DFT results

formula & symmetry & theory & result \\
\hline
ThGeSe & I4/mmm & DFT (r2SCAN) & unit cell volume 291.0 Å³; number of formula units Z 4 \\
TiNb$_{5}$W$_{2}$Al$_{4}$ & I4mm & DFT (r2SCAN) & unit cell volume 399.2 Å³; number of formula units Z 2 \\
LiInSeTe & R3m & SG4 & unit cell volume (hexagonal axes, Z = 3) 346.0 Å³; volume per atom 28.83 Å³ \\
LaYAgAl & P4mm & DFT (r2SCAN) & unit cell volume 102.4 Å³; number of formula units Z 1 \\
CuNi$_{4}$Co$_{4}$Ga$_{3}$O$_{16}$ & P$\bar{4}$m2 & DFT (r2SCAN) & unit cell volume 267.7 Å³; number of formula units Z 1 \\
half-Heusler MgAuSn & F-43m & DFT (r2SCAN) & unit cell volume (Z = 4) 267.3 Å³; volume per atom 22.27 Å³ \\
Hf4B2GeZn & P-6m2 & PET-MAD-S 1.6 (machine-learned potential) & unit cell volume (Z = 1) 136.8 Å³; volume per atom 17.10 Å³ \\
NaInTe$_{2}$ & P$\bar{3}$m1 & DFT (r2SCAN) & unit cell volume 121.3 Å³; number of formula units Z 1; volume per atom 30.32 Å³ \\
SrCuC & P-1 & DFT (r2SCAN) & unit cell volume (Z = 9) 475.5 Å³ \\
Li$_{3}$CrO$_{4}$ & Pc & r2SCAN+U & unit cell volume (16 atoms) 166.1 Å³ \\
MgAl2Se4 & I-42m & DFT (LDA) & unit cell volume (14 atoms) 334.8 Å³ \\
Na$_{2}$Pd$_{3}$In & R$\bar{3}$m & DFT (r2SCAN) & unit cell volume (hexagonal axes, Z = 3) 345.2 Å³ \\
NbAs & P$\bar{6}$m2 & PET-OMat-S (machine-learned potential) & unit cell volume (Z = 1) 35.69 Å³ \\
K3SbS4 & I-43m & PET-MAD-S 1.6 (machine-learned potential) & unit cell volume (16 atoms) 463.7 Å³ \\
In$_{2}$AlSe$_{4}$ & P$\bar{4}$2$_{1}$m & DFT (r2SCAN) & unit cell volume 405.7 Å³; number of formula units Z 2 \\
Mg$_{2}$GaAsN$_{4}$ & Pmn2$_{1}$ & DFT (r2SCAN) & unit cell volume (Z = 2) 188.3 Å³ \\